Calculated properties

When DyVO4 (I41/amd) is calculated with r2SCAN, the cell volume V is 319.7 Å³ and the number of formula units Z is 4. We ran LDA on cubic InN₄Y₃ (Pm3̄m) and found that its unit-cell volume is 109.2 Å³ and its number of formula units Z is 1. When Sc3Ti3BTe2 (P-62m) is calculated with r2SCAN, the unit-cell volume is 168.8 Å³, the number of formula units Z is 1 and the volume per atom is 18.76 Å³. We ran PBE on tetragonal CsLiO₄Te (I4̄) and found that its unit cell volume (Z = 2) is 299.0 Å³. When tetragonal Mg₂Sc (I4₁/amd) is calculated with PET-OMat-S (machine-learned potential), the cell volume is 550.0 Å³ and the number of atoms in the cell is 24. We ran r2SCAN on triclinic As₂Cu₁₅O₂₀ (P1̄) and found that its unit cell volume is 384.8 Å³, its number of formula units Z is 1 and its volume per atom is 10.40 Å³. When tetragonal Ca₂NaNb₃O₁₀ (P4/mmm) is calculated with MACE-MPA-0 (machine-learned potential), the volume of the conventional unit cell is 234.7 Å³ and the number of atoms in the cell is 16. We ran rev-vdW-DF2 on NaCl-type HK and found that its cell volume V (Z = 4) is 178.4 Å³ and its volume per atom is 22.31 Å³.